First-principles data

tetragonal Mg$_{2}$Sr$_{2}$SiGe in P4mm by r2SCAN -> conventional cell volume (6 atoms) 155.9 Å³, volume per atom 25.99 Å³
rhombohedral sodium azide in R-3m by PBEsol -> cell volume (hexagonal axes, 12 atoms) 175.1 Å³, volume per atom 14.59 Å³
TiS2 in Pca21 by AM05 -> conventional cell volume 200.9 Å³, number of atoms in the cell 12
monoclinic ZrHfC in C2/m by r2SCAN -> cell volume V (Z = 4) 201.8 Å³, volume per atom 16.82 Å³
trigonal Al$_{2}$GaSb$_{3}$ in P3m1 by PBE+D3 -> unit cell volume (Z = 1) 178.1 Å³
tetragonal Ni$_{2}$Co$_{5}$Fe$_{2}$Si in P4/mmm by PET-OMat-S (machine-learned potential) -> volume of the unit cell (Z = 1) 109.9 Å³
tetragonal LaSbAs in P4/nmm by PBE -> cell volume 166.1 Å³, number of atoms in the cell 6
CuPt-ordered In$_{2}$AsSb by PBE+D3(BJ) -> conventional cell volume (hexagonal axes) 381.1 Å³, number of atoms in the cell 12
NaNpO2(CO3) in Pmn21 by r²SCAN+U -> unit cell volume (16 atoms) 227.5 Å³
hexagonal GaCd$_{2}$Cu$_{3}$ in P6$_{3}$/mmc by r2SCAN -> volume of the conventional unit cell 177.8 Å³, number of formula units Z 2, volume per atom 14.82 Å³
cubic MgTa$_{3}$ in Pm-3n by PBEsol -> unit cell volume (Z = 2) 142.9 Å³
V$_{2}$Ta Laves phase in Fd-3m by LDA -> conventional cell volume 342.0 Å³, number of atoms in the cell 24
orthorhombic Al$_{2}$Ga$_{3}$InN$_{6}$ in C222 by r2SCAN -> volume of the unit cell 280.9 Å³, number of atoms in the cell 24
rhombohedral Tl$_{2}$PbSe$_{2}$O$_{8}$ in R-3m by PBEsol -> cell volume (hexagonal axes, Z = 3) 633.6 Å³
orthorhombic RuLu$_{2}$O$_{6}$ in P2$_{1}$2$_{1}$2$_{1}$ by r2SCAN -> cell volume (36 atoms) 440.3 Å³, volume per atom 12.23 Å³
tetragonal Al$_{3}$Ca$_{5}$ in I4/mcm by r2SCAN -> unit cell volume 997.1 Å³, number of atoms in the cell 32, volume per atom 31.16 Å³